According to DFT (r2SCAN), orthorhombic ZrCo in Pnma has a mean Bader atomic volume of zirconium of 14.6 Å^3 and a mean Bader atomic volume of cobalt of 18.0 Å^3. According to DFT (r2SCAN), monoclinic K2Ni2CrSe4 in C2/m has a mean Bader atomic volume of potassium of 20.7 Å^3, a mean Bader atomic volume of nickel of 13.1 Å^3, a mean Bader atomic volume of chromium of 11.2 Å^3 and a mean Bader atomic volume of selenium of 30.3 Å^3.